DFT results

TM run on GaAl2Bi3 (Imm2, no. 44) finished: unit cell volume = 379.2 Å³, number of formula units Z = 2
r2SCAN+rVV10 run on Li2CdTiTe4 (I-42m, no. 121) finished: unit cell volume = 503.0 Å³, number of atoms in the cell = 16, volume per atom = 31.44 Å³
r²SCAN run on Ta4Si2CN (P-3m1, no. 164) finished: unit cell volume (8 atoms) = 108.9 Å³, volume per atom = 13.62 Å³
PBE run on TiFe6Ge6 (P6/mmm, no. 191) finished: unit cell volume (Z = 1) = 176.3 Å³, volume per atom = 13.56 Å³
r2SCAN+U run on LiUF4 (C2/c, no. 15) finished: unit cell volume (24 atoms) = 327.6 Å³
r²SCAN run on HgB12H12 (C2/c) finished: unit cell volume = 983.0 Å³, number of atoms in the cell = 100
MACE-MPA-0 (machine-learned potential) run on ScZr7 (Immm, no. 71) finished: unit cell volume (Z = 2) = 374.8 Å³, volume per atom = 23.42 Å³
PBEsol run on CaZnO2 (P3m1) finished: unit cell volume (Z = 3) = 138.1 Å³
r²SCAN run on Mn6Fe7 (C2/m, no. 12) finished: unit cell volume = 324.5 Å³, number of atoms in the cell = 26
r²SCAN run on Ba2Sr2Au3 (Cmcm, no. 63) finished: unit cell volume (28 atoms) = 994.8 Å³
r2SCAN+rVV10 run on Rb3AgNp2S6 (C2/m, no. 12) finished: unit cell volume (Z = 2) = 647.3 Å³, volume per atom = 26.97 Å³
SevenNet-l3i5 (machine-learned potential) run on Pb4S3Se (Fmmm, no. 69) finished: unit cell volume = 890.9 Å³, number of formula units Z = 4, volume per atom = 27.84 Å³
HSEsol run on Na3AuS2 (R-3c, no. 167) finished: unit cell volume (hexagonal axes) = 823.7 Å³, number of formula units Z = 6
r²SCAN run on heazlewoodite-type Ni3Se2 finished: unit cell volume (hexagonal axes) = 222.8 Å³, number of formula units Z = 3
PBE run on Ti5NiAs2 (I4/mcm, no. 140) finished: unit cell volume (Z = 4) = 491.5 Å³
PBEsol run on Ta2MnFeIr2Al2 (P-4m2, no. 115) finished: unit cell volume (8 atoms) = 111.3 Å³
r²SCAN run on ScNiP (F-43m) finished: unit cell volume = 180.9 Å³, number of atoms in the cell = 12
r²SCAN run on MnAs (F-43m) finished: unit cell volume (Z = 4) = 187.3 Å³, volume per atom = 23.41 Å³
r²SCAN run on In2Al3N5 (R3m, no. 160) finished: unit cell volume (hexagonal axes) = 371.9 Å³, number of formula units Z = 3, volume per atom = 12.40 Å³
rev-vdW-DF2 run on TeCl4 (C2/c, no. 15) finished: unit cell volume (80 atoms) = 2366 Å³, volume per atom = 29.57 Å³
r2SCAN+U run on Fe3V3Mo2O18 (P3) finished: unit cell volume (Z = 1) = 475.5 Å³, volume per atom = 18.29 Å³
r²SCAN run on Ca2Pd2Ge (Fdd2, no. 43) finished: unit cell volume (40 atoms) = 856.8 Å³, volume per atom = 21.42 Å³
CHGNet 0.3.0 (machine-learned potential) run on CrSnF6 (R-3, no. 148) finished: unit cell volume (hexagonal axes) = 347.0 Å³, number of formula units Z = 3
PBE run on Pd3Ru3GeSi2 (P-6, no. 174) finished: unit cell volume = 130.7 Å³, number of atoms in the cell = 9